DFT results

rhombohedral GaF$_{3}$ (space group R$\bar{3}$c); r²SCAN; CBM effective mass: 0.52 m_0
YCu2O4 (space group C2/c), at 300 K; r²SCAN; κ$_{L}$ along a: 19 W/mK; LTC along the b-axis: 19 W/mK; κ$_{L}$,c: 19 W/mK
monoclinic Sr$_{13}$Si$_{14}$O (010) (space group C2/m), Sr$_{13}$Si$_{14}$O-terminated, with Sr$_{13}$Si$_{14}$O beneath; r²SCAN; displacement of surface oxygen atoms away from the middle of the slab: 0.03 Å
Cs2In2As2O7 (space group Imm2); r²SCAN; electric field gradient V$_{zz}$ at In: -5.17 ×10²¹ V/m²; In quadrupolar asymmetry parameter η$_{Q}$: 0.73; magnitude of e²qQ/h at the In site: 96.5 MHz; maximum indium nuclear quadrupole resonance (NQR) frequency: 15.4 MHz; electric field gradient V$_{zz}$ at As: -23.3 ×10²¹ V/m²; As quadrupolar asymmetry parameter η$_{Q}$: 0.06
Nb2Mn2FeSi (space group C2/m); r²SCAN; volume per atom: 13.6 Å^3/atom
Si$_{0.75}$Al$_{0.1}$La$_{0.08}$Mg$_{0.07}$O$_{1.84}$ glass; r²SCAN (remark: a learned potential made the glass); formation energy E$_{f}$: -2.995 eV atom⁻¹
orthorhombic CdTlK$_{2}$F$_{5}$ (space group Immm); r²SCAN; calculated smallest direct gap: 4.92 eV; calculated band gap in the presence of spin-orbit coupling: 4.49 eV
BaTiO3 (space group Pm); r²SCAN; calculated width of the largest electronic gap close to E$_{F}$: 2.228 eV; calculated E$_{LUMO}$ − E$_{HOMO}$: 2.228 eV [expt.: BaTiO3 (tetragonal, P4mm): band gap 3.26 eV (298 K)]
monoclinic Rh$_{3}$LaSb$_{2}$ (space group C2/m); r²SCAN; ħω_p: 2.07 eV; RMS Fermi velocity: 3.34 ×10⁵ m/s; resistivity–mean free path product (ρλ): 41.6 ×10⁻¹⁶ Ω m²; ħω_p,min: 1.33 eV; maximum plasma frequency: 2.46 eV; ρ$_{0λ}$ along the best axis: 32.4 ×10⁻¹⁶ Ω m²
Y5Pt2Ge5 (space group C2/m); r²SCAN; reflectance at a wavelength of 450 nm: 45 %; reflectance at a wavelength of 550 nm: 45 %; reflectance at a wavelength of 633 nm: 50 %; reflectance at a wavelength of 650 nm: 51 %
monticellite (MgCaSiO$_{4}$) (space group Pnma), electrons in the conduction band; r2SCAN + SOC; maximum PF/τ at 300 K: 2.8 ×10¹⁰ W/(m K² s); maximum PF/τ at 600 K: 7.9 ×10¹⁰ W/(m K² s); maximum PF/τ at 900 K: 14 ×10¹⁰ W/(m K² s)
La8CoGa2 (space group C2/m); r²SCAN; 5d-projected local density of states at the Fermi level per eV per lanthanum atom: 0.77; 4f-projected local density of states at the Fermi level per eV per lanthanum atom: 0.092; 3d-projected local density of states at the Fermi level per eV per cobalt atom: 0.46; 4s-projected local density of states at the Fermi level per eV per gallium atom: 0.021; 4p-projected local density of states at the Fermi level per eV per gallium atom: 0.24